At the r2SCAN+D3(BJ) level, C7H6FN3O4S2 (space group P1, no. 1) (remark: doubtful: the cell isn't fully relaxed) shows an electron effective mass of 5.39 m_e. According to rev-vdW-DF2, CuAs2O4 (space group P42/mbc) (-0.75% biaxial strain in the (110) plane) (remark: doubtful) has an electron effective mass of 2.57 m_e. According to DFT-r2SCAN, NaBa4Pu3O12 (space group C2/m, no. 12) has an electron effective mass of 26.00 m_e. According to GLLB-SC, CdSiN2 (space group I-42d) (+2.4% biaxial strain in the (001) plane) has an electron effective mass of 0.32 m_e. According to DFT-r2SCAN, Al2Ga4PAs5 (space group Pmm2, no. 25) (remark: doubtful) has an electron effective mass of 0.10 m_e. At the r2SCAN+rVV10 level, C16H48Si8 (space group P-1, no. 2) shows an electron effective mass of 12.00 m_e. According to DFT-PBEsol, Na2InBiI6 (space group R3, no. 146) (under biaxial strain of -1% in the (0001) plane) (remark: doubtful) has an electron effective mass of 0.50 m_e. At the r2SCAN+rVV10 level, GeSb4Se7 (space group P-3m1, no. 164) shows an electron effective mass of 0.19 m_e.